DFT results

[DFT-r2SCAN] CaB4 in P4/mbm: G-modulus = 122 GPa, Young's modulus E = 287 GPa
[r²SCAN+rVV10 shifted to the HSE06 gap] CsKPtSe₂ in Imm2, #44: calculated absorption onset relative to the band gap = 0.69 eV, direct optical absorption onset E_onset at 10 μm⁻¹ = 3.17 eV, coefficient of direct absorption for 589 nm light = 0.00 per μm, limiting efficiency of a 0.5-micrometre-thick solar cell based on the direct absorption spectrum = 6.1 %
[DFT-PBEsol] Nb2WMo3 in Cmm2: lowest zone-centre optic mode frequency (negative when imaginary) = 66.73 cm^-1, e-ph coupling constant = 0.323, electronic mean free path at room temperature = 12.40 nm
[DFT-PBEsol] Li₈Ag₅ gamma-brass, compare: mixture: DFT energy gap at the PBEsol level = 0.00 eV
[r²SCAN with HSE06 band edges] InSbO₄ in P2₁/c, #14, H in an interstitial position, at the defect's most favorable μ limit: energy of formation for net charge +1 with the electron chemical potential at the VBM = -2.14 eV, energy of formation for net charge 0 with the electron chemical potential at the VBM = 0.57 eV
[r²SCAN+rVV10 shifted to the HSE06 gap] C₁₅H₁₀ClFO in P1̄, #2: refractive index at 589 nm in a direction 23° from the b axis = 1.59, principal refractive index at 589 nm (22° from a) = 1.95, refractive index at 589 nm at 38° to the c axis = 2.48
[r²SCAN+rVV10] P3̄m1 Nd₂O₃(011̄1) covered by P6₃/mmc InGaO₃(0001), fit 2: work of separation W_sep = 1.28 J/m², minimum interfacial distance = 1.82 Å, dipole-induced potential shift at the interface = -0.121 eV
[r²SCAN+rVV10] AgMg(110) on TaSi2(10−11) (C40 structure): work of separation W_sep = 2.26 J/m², effective work of adhesion min(W_sep, 2γ_metal) = 2.18 J/m², equilibrium wetting angle θ_eq = 0 degrees, vertical distance across the interface = 1.82 Å
[DFT-r2SCAN] Ca₃BN₃ in P6₃/m, #176: enthalpy of formation = -1.19 eV atom⁻¹
[DFT-r2SCAN] SrCo₅As₃ in Cmcm, #63: net magnetic moment μ = 0.00 Bohr magnetons per atom
[r²SCAN + spin-orbit coupling] LiSmGe in P-62m (remark: The undoped crystal's own electrons and holes change the coefficient by 10 μV/K or more up to 10²⁰ per cm³ at 300 K, up to 10²⁰ at 600 K and up to 10²¹ at 900 K, and the second set's often at heavier doping and lower temperature too. Those values, of which some even have their sign reversed, hang on the overlap, and on giving electrons and holes the same relaxation time. r2SCAN can close a real gap. In the DFT code and without spin-orbit coupling, HSE06 gives these bands no gap): 300 K intrinsic carrier concentration = 1.7e+19 cm^-3, 600 K intrinsic carrier concentration = 5.2e+19 cm^-3, 900 K intrinsic carrier concentration = 1.1e+20 cm^-3
[DFT-r2SCAN] LiCe2PuS5 in Cmc21: convex hull distance ΔE_hull = 51 meV atom⁻¹, cohesive energy = 5.21 eV atom⁻¹, ρ = 5.68 g/cc, spin-orbit-corrected formation energy per atom = -2.147 eV atom⁻¹